compound; symmetry; case; functional; remark; result
Na2YAgI6 (sodium yttrium silver iodide); R3, #146; -; SOGGA; -; formation energy per atom -1.23 eV per atom
Ba2ReO5; Pnma; -; r2SCAN shifted to the HSE06 gap; -; "calculated blueshift of the absorption onset from the bandgap 0.13 eV; photon energy hν at the 10 per micron onset of direct absorption 2.43 eV; absorption coefficient at 589 nm from direct transitions 4.4 per μm; photovoltaic efficiency limit of a 0.5 μm film from direct optical transitions 26.1 %"
VMnRu2 intermetallic; P4/mmm, #123; -; r²SCAN; -; "lightness in the CIE L*a*b* color space 85; CIELAB a* 0.00; b* (CIELAB color) 1; C* value in CIELAB color space 1"
GaBiSe4 (gallium bismuth selenide); Cmmm, #65; -; HSE06; doubtful: it relaxed to a cell whose proportions differ from the given one's by over 8%; lowest ω_opt(Γ) (< 0 if imaginary) -58.45 cm⁻¹
BaCu2O2 (barium copper oxide); I4_1/amd, #141; -; r²SCAN; -; κL along the highest-κ direction at 300 K (r2SCAN, BTE) 3.21 W/m-K
Sr2Au6In intermetallic; P-3m1, #164; -; r²SCAN; -; "Sr 4d partial density of states at the Fermi level per eV per Sr atom 0.34; Au 5d partial density of states at the Fermi level per eV per Au atom 0.065; In 5s partial density of states at the Fermi level per eV per In atom 0.10; In 5p partial density of states at the Fermi level per eV per In atom 0.42"
Ag3TeSe; R-3m, #166; -; r2SCAN+rVV10; -; "EFG tensor eigenvalue Vzz for Ag -17.2 ×10²¹ V/m²; asymmetry parameter of the electric field gradient at Ag 0.21; EFG tensor eigenvalue Vzz for Te 45.2 ×10²¹ V/m²; asymmetry parameter of the electric field gradient at Te 0.00; EFG tensor eigenvalue Vzz for Se 7.83 ×10²¹ V/m²; asymmetry parameter of the electric field gradient at Se 0.00"
LaCuZnGa2 intermetallic; I-4m2, #119; -; vdW-DF-cx; -; volume 18.7 Å^3/atom
Er3InS6 (erbium indium sulfide); Pnnm, #58; -; the study of doping limits (r2SCAN, against HSE06's band edges); -; "n-type Fermi-level limit below EC -0.032 eV; p-type dopability limit above the valence band edge 0.03 eV"
TbDyAg2Te4 (terbium dysprosium silver telluride); Cmm2, #35; -; r2SCAN+rVV10; -; "n-type DOS effective mass 0.71 m₀; CB effective density of states at 300 K 1.5e+19 cm^-3; energy separation to the next conduction band 0.05 eV; hole effective mass mp* 0.44 m₀; mdh* 0.43 m₀; Nv at 300 K 7.1e+18 cm^-3"
Pu3Br3Cl4; I-43d, #220; -; HSE06; -; calculated bandgap Eg for a single spin orientation 6.38 eV
CsLuSTe; R3m, #160; with the lattice vectors of CsLaSTe; r²SCAN; -; "lowest ω_opt(Γ) (< 0 if imaginary) 39.27 cm⁻¹; ⟨ε∞⟩ 5.051; long-wavelength refractive index n∞ averaged over polarisation directions 2.248; refractive index difference ne − no -0.282"
karrooite (MgTi2O5); -; temperature: 300; Boltzmann equation in r2SCAN; -; "average κL at 300 K (BTE, r2SCAN) 9.94 W/m-K; 300 K lattice thermal conductivity (LTC) in the lowest-κ direction from r2SCAN Boltzmann transport calculations 9.30 W/m-K; ratio of maximum to minimum directional lattice thermal conductivity at 300 K from the Boltzmann transport equation with the r2SCAN functional 1.17; r2SCAN BTE mode-averaged phonon linewidth normalized by frequency at 300 K 2.88 %; proportion of κL due to wave-like phonon tunnelling at 300 K (Boltzmann equation, r2SCAN) 7.15 %"
CaVO3; R3c; on the lattice of CaNbO3; PBEsol; -; total magnetic moment per atom 0.20 μB/atom
MgHg3Se4; I-42m; -; r2SCAN+rVV10; -; "average on-site force constant of Mg 95 N/m; average on-site force constant of Hg 67 N/m; average on-site force constant of Se 110 N/m"
Cu2Mo(NH3)4(CN)8; Fdd2, #43; -; r2SCAN+rVV10; -; "hole effective mass along a 8.5 m₀; hole eff. mass (b direction) 8.5 m₀; mh* along c 14 m₀"
ordered ZnSn0.5Ge0.5As2(100) surface; I-4, #82; film 5.7 angstroms in thickness; HSE06; -; VBM depth below vacuum 5.16 eV
ordered Hg0.2Zn0.8S0.4Te0.6; Cm, #8; neutral S_Te (next to 1 Hg and 3 Zn), relative to the pure elements, supercell of 30 atoms; AM05; doubtful: it includes the strain energy of another functional's geometry; formation enthalpy -0.58 eV
MgZn2WO6 (magnesium zinc tungsten oxide); R3, #146; -; PBEsol; without LO-TO splitting; highest Γ-point phonon frequency 811 cm⁻¹
Sr2Cu2O5 (strontium copper oxide); Pbam, #55; negative charge carriers (e⁻); HSE06+SOC; -; "maximum power factor per unit relaxation time (PF/τ) at 300 K 9.5 ×10¹⁰ W/(m K² s); maximum power factor per unit relaxation time (PF/τ) at 600 K 27 ×10¹⁰ W/(m K² s); maximum power factor per unit relaxation time (PF/τ) at 900 K 45 ×10¹⁰ W/(m K² s)"
Ti3PtN; Pm-3m; -; r²SCAN; -; "real permittivity ε′ at 633 nm 4.5; ε2 at 633 nm 27"
Cu2CoTeO6; I2_12_12_1, #24; -; r2SCAN+U+rVV10; -; total magnetic moment per atom 0.00 μB/atom
Zr2IrZn6 intermetallic; P-3m1, #164; -; r²SCAN; -; "ωp 2.97 eV; √⟨v_F²⟩ 3.73 ×10⁵ m/s; figure of merit ρ0λ 22.4 ×10⁻¹⁶ Ω m²; minimum plasma frequency 2.46 eV; maximum plasma energy ħω_p 3.78 eV; best-axis ρλ 14.0 ×10⁻¹⁶ Ω m²"
Rb6MnSe4; P63mc; -; r2SCAN+rVV10; -; "mean net atomic charge of Rb from Bader analysis 0.77 e; mean net atomic charge of Mn from Bader analysis 1.05 e; mean net atomic charge of Se from Bader analysis -1.41 e"